First-principles data

1. Cu₂Fe₂O₅Se₂Sr₃ in I4/mmm: DFT-r2SCAN electron DOS effective mass 27 mₑ, effective density of states in the conduction band at 300 K 3.5e+21 cm^-3, ΔE to next CB (same spin) 0.00 eV, effective mass (holes) 1.0 mₑ, density of states effective mass of holes 3.5 mₑ, effective DOS Nv (T = 300 K) 1.7e+20 cm^-3
2. Li₂PuRb₂Te₄ in C2/m: r²SCAN+rVV10 electron DOS effective mass 6.2 mₑ, effective density of states in the conduction band at 300 K 3.9e+20 cm^-3, ΔE to next CB (same spin) 0.05 eV, effective mass (holes) 2.3 mₑ, density of states effective mass of holes 4.0 mₑ, effective DOS Nv (T = 300 K) 2e+20 cm^-3